Simulation summary

YSc2InN4 in I4/mmm | PET-MAD-S 1.6+D3(BJ) (machine-learned potential) | unit cell volume 199.0 Å³ | number of atoms in the cell 16
HfGe in Cmcm | optB88-vdW | unit cell volume (8 atoms) 149.4 Å³